DFT results

compound	space group	case	method	remark	result	experiment
CaZn₃Ge₂	C2/m	-	DFT (r2SCAN)	-	11 component of the elastic stiffness tensor in Voigt notation 139 GPa; 12 component of the elastic stiffness tensor in Voigt notation 34.0 GPa; 13 component of the elastic stiffness tensor in Voigt notation 35.1 GPa; 22 component of the elastic stiffness tensor in Voigt notation 118 GPa; 23 component of the elastic stiffness tensor in Voigt notation 45.1 GPa; 33 component of the elastic stiffness tensor in Voigt notation 99.5 GPa	-
Ba₂CdPoO₆	Fm-3m	substitutional I on the Po site, 1 of 4 replaced	PET-MAD-S 1.6 (machine-learned potential)	-	substitution energy 0.65 eV	-
Au (001)–MgF₂ (110) interface	-	-	r²SCAN+rVV10	this method failed a lab check: a work of adhesion's change between two substrates	W_sep 0.49 J/m2; effective work of adhesion min(W_sep, 2γ_metal) 0.49 J/m2; contact angle 131 degrees	-
PbSn₂Te₄	R-3m	-	r²SCAN+rVV10	-	crystal density 7.00 g/cm³; E_hull (compound itself excluded from the hull) 27 meV atom⁻¹; energy of cohesion 3.15 eV atom⁻¹; electronic DOS g(E_F) 0.45 per eV per atom	-
hafnium silicon oxynitride glass (Si/(Hf+Si) = 0.08, N/(N+O) = 0.16)	-	-	r²SCAN+rVV10	a learned potential made the glass; this method failed its lab check; its conductivities tend to be low	Allen-Feldman thermal conductivity at 600 K 0.963 W/m·K	-
Ti₈GaSb₂	C2/m	-	DFT (r2SCAN)	-	DOS at E_F 0.52 per eV per atom	-
Hg₃ZrSe₂Cl₆	P2₁/c	-	r²SCAN+rVV10	-	shear modulus 10.2 GPa; E-modulus 26.9 GPa; Poisson's ratio 0.32; crystal density 5.47 g/cm³; bulk modulus B 23.7 GPa; A_U 1.9	Hg3ZrSe2Cl6 (phase not stated): density 5.42 g/cm³ (calculated from lattice parameters, X-ray density)
PbAl₂SiO₆	C2/c	-	DFT (r2SCAN)	-	Si–O nearest-neighbor distance 1.61 Å; Al–O nearest-neighbor distance 1.74 Å; Pb–O nearest-neighbor distance 2.57 Å	-
TaNb2	I4/mmm	(001) surface, 19.7 Å film	DFT (r2SCAN)	-	work function φ 3.62 eV	-
Nb₃Au	Pm-3n	-	hybrid DFT (HSE06)	-	lowest zone-center optical phonon frequency (negative if imaginary) 71.50 cm-1	-
ZrWB4	P6/mmm	-	DFT (r2SCAN)	-	shear modulus 194.2 GPa; E-modulus 476 GPa	-
NaGaTe₂	I4/mcm	(100) slab	DFT (r2SCAN)	on (100), C next to Ga, H to Te	activation barrier E_a for CH₄(ads) dissociation calculated with the r2SCAN functional 2.57 eV; r2SCAN E_act for surface dissociation of CH₄ (gas-phase initial state) 2.486 eV; r2SCAN final-state (FS) energy of CH₄ split into neighbouring adsorbates 1.79 eV; energy of the CH₄ dissociation transition state with the r2SCAN functional 2.49 eV	-
ordered BaMnNiSb₁.₅As₀.₅	C2	-	DFT-PBEsol	-	isotropic Poisson ratio (VRH) 0.309; longitudinal wave velocity of the polycrystalline aggregate 3.463 km s⁻¹; polycrystalline transverse sound velocity 1.820 km s⁻¹; Debye characteristic temperature from elastic data 214.7 K	-
Cr2TiN2	C2/m	-	DFT (r2SCAN)	-	maximum magnetic moment on an individual atom 2.21 μB; magnetization 0.00 T; unsigned degree of spin polarisation at E_F 0.00 %; energy by which FM order is favored over the best competing order -158.5 meV per magnetic atom	-
TiNi₆Ge	P4/mmm	-	WC	-	near-Fermi-level density of states (DOS, window half-width ≈ 0.2 eV) 0.433 states/eV per atom	-
Rb4Mg3SnCl12	Im-3m	119Sn Mössbauer spectrum	r²SCAN+rVV10	-	Sn Mössbauer isomer shift with respect to CaSnO₃ or SnO₂ 4.44 mm/s; quadrupole splitting ΔE_Q of Sn 0.00 mm/s	-
AuPd	P3m1	-	HSEsol+SOC	-	V/N 15.7 A^3/atom	-
MgNi6Si6	P6/mmm	-	DFT (r2SCAN)	-	orbital-resolved DOS at E_F for Ni 3d (eV⁻¹ per Ni atom) 0.42; orbital-resolved DOS at E_F for Si 3p (eV⁻¹ per Si atom) 0.24	-
a-SiO₂–SrY interface	-	-	DFT (r2SCAN)	a learned potential made the glass	effective work function (EWF) 2.928 eV; vacuum WF of the gate electrode with the dielectric removed 2.485 eV	-
Mn₅Ge₃	Pbam	-	DFT (r2SCAN)	-	formation energy from the elements -0.13 eV atom⁻¹	-
Ag₅TeO₄	C2/m	-	DFT (r2SCAN)	-	imaginary part of the dielectric constant due to interband transitions at 3 eV 4.5; imaginary part of the dielectric constant due to interband transitions at 5 eV 3.9	-
BiPtSe	P2₁3	-	DFT (r2SCAN)	-	shear modulus 35.5 GPa; E-modulus 95.3 GPa; Poisson's ratio 0.34; crystal density 11.7 g/cm³; bulk modulus B 101 GPa; A_U 0.09	-
Heusler Co2MnSb	Fm-3m	elements: metals	DFT (r2SCAN)	-	lowest energy change on exchanging the positions of two dissimilar atoms 1.80 eV	-
Zr2Cu7	C2/m	-	DFT (r2SCAN)	-	shear modulus 52.5 GPa; E-modulus 141 GPa; Poisson's ratio 0.34; crystal density 8.42 g/cm³; bulk modulus B 151 GPa; A_U 0.97	-
β-copper(I) thiocyanate	P6₃mc	-	DFT (r2SCAN)	-	largest linear electro-optic coefficient 2.95 pm/V; (n³r)_max 46.1 pm/V; maximum n³r/ε with ε along the applied field 7.22 pm/V	-
BiMg₂ZrO₆	R3	-	DFT (r2SCAN)	-	spin contribution to the total magnetic moment with SOC 1.00 μB per formula unit	-
spinel nickel germanate	-	(310) slab	DFT (r2SCAN)	-	surface energy γ 1.85 J/m2	-
BaLa₂Se₄	I-42d	n-type carriers	r²SCAN+SOC	-	maximum power factor per unit relaxation time (PF/τ) at 300 K 17 ×10¹⁰ W/(m K² s); maximum power factor per unit relaxation time (PF/τ) at 600 K 35 ×10¹⁰ W/(m K² s); maximum power factor per unit relaxation time (PF/τ) at 900 K 43 ×10¹⁰ W/(m K² s)	-
KAuZrSe₃	P2₁/m	-	r²SCAN+rVV10	-	E above hull 7 meV atom⁻¹; energy of cohesion 4.35 eV atom⁻¹; crystal density 6.23 g/cm³; heat of formation with spin-orbit effects included -1.207 eV atom⁻¹	-
ZnPdO3	R-3	at 300 K	DFT (r2SCAN)	-	κ_L ∥ a (within one 100 nm grain) 7.6 W/m·K; intragranular κ_lat along the b axis (grain size 100 nm) 7.6 W/m·K; lattice thermal conductivity κ_L of an individual 100 nm crystallite along the c axis 4.6 W/m·K	-
trigonal SiO₂ (10-10)/SnSe (100) [Pnma]	-	-	r²SCAN+rVV10	-	shortest interatomic distance across the interface 2.00 Å	-
Ag₃VSeS₃	R3m	T = 300 K	r²SCAN+rVV10	-	κ_L ∥ a (within one 100 nm grain) 0.84 W/m·K; intragranular κ_lat along the b axis (grain size 100 nm) 0.84 W/m·K; lattice thermal conductivity κ_L of an individual 100 nm crystallite along the c axis 0.80 W/m·K	-